Calculated properties

Diffusion of interstitial sodium in anatase titania (q=+1) was studied in RPA+ on HSE06's orbitals (remark: this method missed its lab check), where its migration barrier (in all three dimensions) equals 0.54 eV.
Within RPA+ on HSE06's orbitals, Ni migration by the interstitial mechanism in HfO2 (monoclinic, charge +2) (remark: At the highest saddle the closed shell isn't the lowest electronic state; If the spin changes on the way, to 2 unpaired electrons, the barrier in r2SCAN could be as low as 3.27 eV; If the spin changes on the way, to 2 unpaired electrons, the barrier in HSE06 could be as low as 3.10 eV; this method missed its lab check) is found to have a migration barrier (within the (1 0 0) plane) of 3.99 eV.
Diffusion of interstitial copper in Cu$_{2}$MgGeSe$_{4}$ (#121) (ion charge: 1, path: the easiest) was studied in r²SCAN on a learned potential's paths, where its migration barrier equals 0.31 eV.
Diffusion of interstitial copper in zinc(II) oxide (q=+1) was studied in r²SCAN, where its migration barrier (within the (0 0 1) plane) equals 0.47 eV and its upper bound on the migration barrier (in all three dimensions) equals 0.80 eV.